Computed values

Within HSE06, ZrRuSi (P-62m) is found to have a conventional cell volume (9 atoms) of 141.0 Å³.